[HSE06] NaErO2 in C2/c, N on O's site, site 8f at 0.23 0.31 0.71 (remark: 4f levels left out): charge-state transition level (2+/+) referenced to the VBM = 0.93 eV, charge-state transition level (2+/+) under the CBM = 4.94 eV, charge-state transition level (+/0) referenced to the VBM = 1.27 eV, donor ionization energy (+/0) = 4.60 eV, acceptor ionization energy (0/−) = 2.50 eV, charge-state transition level (0/−) under the CBM = 3.37 eV
[DD-RSH-CAM] skutterudite iridium triarsenide, Ge substitutional on As: acceptor ionization energy (0/−) = 0.00 eV, charge-state transition level (0/−) under the CBM = 0.51 eV
[HSE06] VW₂Zr in P4/mmm, keeping the NbVW₂ lattice: lowest zone-center optical phonon frequency (negative if imaginary) = 79.63 cm-1
[r²SCAN] Pt₂SiY in Cmcm: absorptive part of the interband relative permittivity at 3 eV = 14, absorptive part of the interband relative permittivity at 5 eV = 8.5